Crystal  Space group  Method  Remark  E_f (RPA) [eV/atom]
cubic Ca6ZrO8  No. 225  the RPA on formation and cohesion (on r2SCAN's orbitals)  from hcp Zr  -3.33